First-principles data

CdY2La (P4/mmm, no. 123)
functional: DFT (LDA)
unit cell volume (Z = 1): 109.6 Å³
volume per atom: 27.40 Å³

delafossite InAgO2
functional: HSE06+D3
cell volume V (hexagonal axes, 12 atoms): 172.6 Å³
volume per atom: 14.38 Å³

ordered Cd0.5Hg0.5S0.5Se0.5 (Pmm2, no. 25)
functional: vdW-DF-cx
unit cell volume (4 atoms): 107.0 Å³

ordered Ba0.25Ca0.75Pb2 (R32, no. 155)
functional: HISS
unit-cell volume (hexagonal axes, 36 atoms): 1328 Å³

Ga2CoFe5 (P-4m2, no. 115)
functional: DFT (r2SCAN)
volume of the conventional unit cell: 95.68 Å³
number of formula units Z: 1

Pt3Se6S2 (P1)
functional: MACE-MPA-0 (machine-learned potential)
cell volume V (11 atoms): 225.7 Å³
volume per atom: 20.52 Å³

ordered Sr1.75Ca0.25As (R3m, no. 160)
functional: HISS
volume of the conventional unit cell (hexagonal axes, 36 atoms): 1606 Å³
volume per atom: 44.62 Å³

Sr2GeO3 (P21/c, no. 14)
functional: DFT (r2SCAN)
conventional cell volume (Z = 4): 405.4 Å³
volume per atom: 16.89 Å³

beta-cristobalite SiO2 (I-42d)
functional: BKS (force field)
remark: doubtful
volume of the conventional unit cell (Z = 4): 203.1 Å³

SbTeI (C2/m)
functional: rev-vdW-DF2
unit cell volume: 425.6 Å³
number of formula units Z: 4

Ti2HfPb3O9 (P-3m1, no. 164)
functional: SevenNet-l3i5 (machine-learned potential)
unit cell volume (Z = 1): 198.8 Å³
volume per atom: 13.26 Å³

Pb7Se5Te2 (R-3m)
functional: PET-MAD-S 1.6 (machine-learned potential)
unit cell volume (hexagonal axes): 1308 Å³
number of atoms in the cell: 42

NbTaS5 (P2/m, no. 10)
functional: DFT (PBEsol)
unit cell volume (Z = 2): 358.3 Å³

Ruddlesden-Popper Cd2Rb3Cl7
functional: SevenNet-0 (machine-learned potential)
unit-cell volume (Z = 2): 755.4 Å³

ScHfN (P-6m2)
functional: DFT (PBEsol)
volume of the conventional unit cell: 90.25 Å³
number of formula units Z: 2

rock-salt VO (Fm-3m)
functional: WC
cell volume: 70.70 Å³
number of formula units Z: 4
volume per atom: 8.837 Å³

cubic perovskite SnPbO3 (Pm-3m, no. 221)
functional: DFT (PBEsol)
cell volume (5 atoms): 67.57 Å³

Nb2Se3 (P3m1, no. 156)
functional: r2SCAN+D3(BJ)
unit-cell volume: 100.5 Å³
number of formula units Z: 1
volume per atom: 20.09 Å³

CuBaSeF (P4/nmm, no. 129)
functional: revPBE+D3
unit cell volume: 159.4 Å³
number of atoms in the cell: 8

rammelsbergite (NiAs2) (Pnnm, no. 58)
functional: DFT (PBEsol)
cell volume: 95.92 Å³
number of formula units Z: 2

GdCN2F (Cmcm, no. 63)
functional: SevenNet-0 (machine-learned potential)
volume of the unit cell: 249.9 Å³
number of atoms in the cell: 20

Rh (Fm-3m)
functional: DFT (PBEsol)
volume of the conventional unit cell: 54.14 Å³
number of atoms in the cell: 4
volume per atom: 13.54 Å³

MgLiPS4 (I-4, no. 82)
functional: DFT (PBEsol)
volume of the conventional unit cell: 312.5 Å³
number of atoms in the cell: 14

stannite SnMgCu2S4
functional: DFT (r2SCAN)
unit cell volume (Z = 2): 329.8 Å³
volume per atom: 20.61 Å³